Calculated properties

## 60 nm-grained aluminum with Σ5(310) coincidence site lattice boundaries and an addition of 0.24% magnesium
PBE results
energy of the segregated relative to the unsegregated state: -0.493 eV